| Compound | Symmetry | Case | Functional | Remark | Result | experiment |
|---|---|---|---|---|---|---|
| CuMnPt2 | P4/mmm, tetragonal | - | r2SCAN | - | distance to the convex hull 22 meV per atom; cohesive energy 5.09 eV/atom; crystal density 15.03 g/cm³; formation energy E_f calculated with spin–orbit coupling (SOC) -0.450 eV/atom | - |
| Ga5O12Y3 | Ia-3d, cubic | - | PBE0 | - | effective isotropic shear modulus μ 91.0 GPa; Young's modulus (isotropic average) 232 GPa; effective isotropic Poisson ratio 0.278; elastic modulus C11 287 GPa; elastic modulus C12 118 GPa; elastic modulus C13 118 GPa | shear modulus 92 GPa (garnet, single crystal, average from measured elastic constants, Brillouin scattering), Young's modulus 235 GPa (garnet, single crystal, average from measured elastic constants, Brillouin scattering), Poisson's ratio 0.28 (garnet, single crystal, average from measured elastic constants, Brillouin scattering), C11 290 GPa (garnet), C12 116 GPa (single crystal) |
| Li2O7P2Sr | R32, rhombohedral | - | r2SCAN | - | P 3p electron count per atom (filled states) 1.1; centre of gravity of the occupied P 3p states with respect to the top of the valence band -4.73 eV; O 2p electron count per atom (filled states) 5.1; centre of gravity of the occupied O 2p states with respect to the top of the valence band -2.29 eV | - |
| Nb2Si6Ti | C222, orthorhombic | - | PET-MAD-S 1.6 (machine-learned potential) | - | K_0 154 GPa | - |
| CdHe2TiF6 | Fm-3m | - | r²SCAN+D3(BJ) | - | softest optical mode frequency at q = 0 (negative if unstable) 30.27 1/cm; mean high-frequency relative permittivity 2.288; long-wavelength index of refraction (isotropic average) 1.513; n_e − n_o 0.000 | - |
| Cl8CrPb2Sr | P2/m, monoclinic | - | r²SCAN+U+rVV10 | - | net magnetization 0.00 Bohr magnetons per atom | - |
| Au2PdZn6 | Immm, orthorhombic | - | r2SCAN | - | ratio of absorption cross-section to particle volume for a small sphere suspended in water at wavelengths of 400 to 700 nm 21 μm²/μm³; ratio of absorption cross-section to particle volume for a small sphere suspended in water at wavelengths of 700 to 1350 nm 1.9 μm²/μm³ | - |
| C2CaO4 | Pmna, orthorhombic | free carriers (electrons) | HSE06 + spin-orbit coupling | - | max. power factor/τ (T = 300 K) 12 ×10¹⁰ W/(m K² s); max. power factor/τ (T = 600 K) 15 ×10¹⁰ W/(m K² s); max. power factor/τ (T = 900 K) 14 ×10¹⁰ W/(m K² s) | - |
| MgHg3S2SeTe | Cm | - | r2SCAN | - | maximum zone-centre vibrational frequency of the computational cell 322.5 1/cm; energy of mixing ΔE_mix (reference states: Hg4S2SeTe and Mg4S2SeTe, both in space group Cm) 15.63 meV per atom | - |
| MgY2Zn6 | P-3m1, trigonal | - | r2SCAN | - | ε_2 at 0.5 eV excluding the intraband (Drude) term 121; ε_2 at 0.75 eV excluding the intraband (Drude) term 59; ε_2 at 1 eV excluding the intraband (Drude) term 44; ε_2 at 1.25 eV excluding the intraband (Drude) term 28; ε_2 at 1.5 eV excluding the intraband (Drude) term 19; ε_2 at 2 eV excluding the intraband (Drude) term 9.6 | - |
| Pd3Au2Hg2Cd4 | Cmmm | - | r2SCAN | - | formation enthalpy -0.27 eV/atom | - |
| F4La2S | R-3m, rhombohedral | - | r2SCAN | - | strongest IR peak position 181 1/cm; absolute infrared intensity of the most intense band 1048 km/mol; combined IR intensity of all vibrational modes 2872 km/mol; highest LO frequency of the IR-active modes 429 1/cm | - |
| a-O0.6667Si0.3333 | - | Pb dopant on a Si site (Pb(Si)), site-averaged | HSE06 | this method missed its lab check; a learned potential made the glass; HSE06 spreads holes too much in silica | vertical level position in the gap measured from E_V, charge change -1 to -2 6.47 eV; vertical transition level (-1 → -2), depth below the conduction band minimum 1.02 eV; vertical level position in the gap measured from E_V, charge change -2 to -1 3.53 eV; vertical transition level (-2 → -1), depth below the conduction band minimum 3.97 eV | - |
| Br8NaNp2 | P-1, triclinic | - | r²SCAN+rVV10 | - | distance to the convex hull 39 meV per atom; cohesive energy 3.81 eV/atom; crystal density 5.28 g/cm³; formation energy E_f calculated with spin–orbit coupling (SOC) -1.709 eV/atom | - |
| Bi2Ca3Cu4O12Sr2 | I4/mmm, tetragonal | - | HSE06 | - | calculated VBM–CBM gap 0.00 eV | - |
| IrLaMgZn2 | Imm2, orthorhombic | - | r2SCAN | - | λ_dip (reflectance) 560 nm; R at the reflectance dip 53 % | - |
| Mg5Nb3N8 | R-3m | - | r2SCAN | - | K_0 206 GPa | - |
| Cu2CdSiSe2S2 | C2 | N on S's site | r²SCAN with HSE06 band edges | further charges may be stable | zero-phonon transition energy for electron capture by the q = 0 defect 1.29 eV; relaxation energy E_rel (electron capture, initial charge 0) 0.16 eV; mean phonon energy ħω for electron capture at q = 0 41 meV; classical energy barrier to non-radiative electron capture by the defect in charge state 0 1.96 eV; emission peak energy for radiative electron capture in charge state 0 1.13 eV; PL FWHM (300 K, electron capture, initial charge 0) 0.24 eV | - |
| MgSTeZn | P3m1, trigonal | - | Boltzmann equation in r²SCAN+rVV10 | - | coherence fraction κ_C/(κ_P + κ_C) at 300 K from r2SCAN BTE calculations 0.37 %; ratio of maximum to minimum directional lattice thermal conductivity at 300 K from the Boltzmann transport equation with the r2SCAN functional 1.76; r2SCAN BTE phonon thermal conductivity κ_ph in the direction of poorest heat conduction at 300 K 10.01 W/m·K; mean relative phonon linewidth at 300 K (BTE, r2SCAN) 1.00 %; direction-averaged lattice thermal conductivity κ_L at 300 K from dispersion-corrected r2SCAN 15.08 W/m·K | - |
| Ag4O8Pd3Zn | C2/m, monoclinic | - | r2SCAN | - | bulk modulus 130 GPa | - |
| O11Pb9Ti | P4, tetragonal | - | r²SCAN+rVV10 and r²SCAN | - | elastic stiffness constant C11 134 GPa; elastic stiffness constant C12 39.0 GPa; elastic stiffness constant C13 24.7 GPa; elastic stiffness constant C33 17.7 GPa; elastic stiffness constant C44 25.6 GPa; elastic stiffness constant C66 27.1 GPa | - |
| CuIn2Ni2 | P-3m1, trigonal | - | MACE-MPA-0 (machine-learned potential) | - | Hill shear modulus 30.75 GPa; VRH Young's modulus 83.44 GPa; elastic modulus C11 133.5 GPa; elastic modulus C12 84.80 GPa; elastic modulus C13 66.72 GPa; elastic modulus C33 169.9 GPa | - |
| AuBa2Sn2Zn | P-6m2, hexagonal | - | r2SCAN | - | λ_dip (reflectance) 450 nm; R at the reflectance dip 27 % | - |
| GeSnTm | Cmcm, orthorhombic | - | r2SCAN | - | elastic stiffness constant C11 141 GPa; elastic stiffness constant C12 49.0 GPa; elastic stiffness constant C13 66.2 GPa; elastic stiffness constant C22 92.3 GPa; elastic stiffness constant C23 42.0 GPa; elastic stiffness constant C33 144 GPa | - |
| AgGa4P3Se2 | I-4m2, tetragonal | - | r²SCAN+rVV10 | - | average volume per atom 21.8 Å3/atom | - |
| PrAlO3(10-14) covered by La3TaO7(001) | - | - | r²SCAN+rVV10 with HSE06 band edges | 4f levels left out | band offset VBM(La3TaO7) − VBM(PrAlO3) 0.70 eV; band offset CBM(La3TaO7) − CBM(PrAlO3) 0.18 eV | - |
| a-Hf0.67Nb0.33O2.165 | - | - | r²SCAN+rVV10 | a learned potential made the glass | harmonic c_V at 100 K 0.134 kJ/(kg K); harmonic c_V at 150 K 0.200 kJ/(kg K); harmonic c_V at 200 K 0.252 kJ/(kg K); harmonic c_V at 250 K 0.291 kJ/(kg K); harmonic c_V at 300 K 0.320 kJ/(kg K); harmonic c_V at 400 K 0.357 kJ/(kg K) | - |
| Fe5Ga3Ge2 | Cmcm, orthorhombic | (011) facet | r2SCAN | - | specific surface energy 1.48 J/m2 | - |
| wurtzite ZnS | P63mc | - | r2SCAN | - | spontaneous polarization P_s 63.6 μC/cm²; upper bound on the polarization switching barrier 174 meV per atom; polar double-well depth (upper bound) 174 meV per atom; upper bound on the ideal switching field 36.0 MV/cm; total-energy difference E(nonpolar reference) − E(polar) 174 meV per atom | - |
| ilmenite-type LiNbO3 | R-3 | -2% biaxial strain in the (11-20) plane | PBEsol | - | softest optical mode frequency at q = 0 (negative if unstable) 170.7 1/cm | - |
| GaNTi3 | Cmcm, orthorhombic | (001) facet | r2SCAN | - | specific surface energy 2.25 J/m2 | - |
| C2Nb5 | C2/c, monoclinic | - | r2SCAN | - | Nb 4d electron count per atom (filled states) 4.0; occupied Nb 4d band center relative to the Fermi level -2.26 eV; C 2p electron count per atom (filled states) 3.2; occupied C 2p band center relative to the Fermi level -3.98 eV | - |